DFT results

Calculations on orthorhombic SrO3 (Aea2) with r2SCAN yield a unit-cell volume of 229.0 Å³ and a number of atoms in the cell of 16.
Calculations on trigonal CsDyGeBr6 (P312) with r²SCAN+rVV10 yield a unit-cell volume of 356.7 Å³, a number of atoms in the cell of 9 and a volume per atom of 39.63 Å³.
Calculations on OsGa3 (P42/mnm) with vdW-DF-cx yield a unit-cell volume (Z = 4) of 289.7 Å³.
With OFR2, we obtain for hexagonal Ta4Mo3 (P6/mmm) a unit-cell volume of 120.5 Å³, a number of atoms in the cell of 7 and a volume per atom of 17.21 Å³.
With PBEsol, we obtain for rhombohedral Hf2Ti2C3N (R-3m) a unit-cell volume (hexagonal axes, 24 atoms) of 262.2 Å³.
With PBE, we obtain for HfSe2 (P21/c) a unit-cell volume (Z = 4) of 284.4 Å³.
Calculations on rhombohedral RaHfF6 (R-3m) with r²SCAN+rVV10 yield a unit-cell volume (hexagonal axes, Z = 3) of 381.6 Å³ and a volume per atom of 15.90 Å³.
With r2SCAN, we obtain for tetragonal ZrAl2Si (I4/mmm) a unit-cell volume of 133.2 Å³ and a number of formula units Z of 2.
With AM05, we obtain for monoclinic MgHgZn2Te2Se2 (C2) a unit-cell volume of 461.4 Å³, a number of atoms in the cell of 16 and a volume per atom of 28.83 Å³.
Calculations on cubic CsTe2O6 (Fd-3m) with r2SCAN yield a unit-cell volume of 1140 Å³, a number of formula units Z of 8 and a volume per atom of 15.83 Å³.
Calculations on trigonal ZrCrN2 (P-3m1) with PBEsol (remark: not the ground state) yield a unit-cell volume (4 atoms) of 41.61 Å³.
Calculations on rhombohedral Ru2Pt (R32) with r²SCAN+D3(BJ)+SOC yield a unit-cell volume (hexagonal axes, Z = 6) of 250.3 Å³.
Calculations on monoclinic K2BiCPO7 (P21/m) with PBEsol yield a unit-cell volume (Z = 2) of 408.1 Å³ and a volume per atom of 17.00 Å³.
Calculations on monoclinic Au2HgSiS2Se2 (C2) with PET-OMat-S (machine-learned potential) yield a unit-cell volume of 459.6 Å³, a number of atoms in the cell of 16 and a volume per atom of 28.72 Å³.
Calculations on bcc aluminium with PBE yield a unit-cell volume of 33.76 Å³ and a number of atoms in the cell of 2.
Calculations on Sn5Si3 (Amm2) with MACE-MPA-0 (machine-learned potential) yield a unit-cell volume of 467.9 Å³ and a number of formula units Z of 2.